When ErGaO3 in #63 is calculated with HSE06 (remark: 4f levels left out), the theoretical energy band gap is 5.4 eV. We ran r2SCAN+rVV10 on chromium oxybromide in #59 and found that its theoretical energy band gap is 1.3 eV. We ran r2SCAN+U on Sr4Sn3VO12 in #14 and found that its theoretical energy band gap is 1.4 eV. When magnesium aluminate spinel is calculated with HSE06@PBE, the theoretical energy band gap is 7.1 eV. We ran DD-r2SCANH with spin-orbit coupling on BaGa2Se4 in I422 and found that its theoretical energy band gap is 3.2 eV. When SrBrCl in #189 is calculated with r²SCAN, the theoretical energy band gap is 5.0 eV. When rhombohedral perovskite cesium germanium chloride is calculated with HSE06, the theoretical energy band gap is 2.3 eV. When YAuO2 in #194 is calculated with r²SCAN, the theoretical energy band gap is 3.1 eV.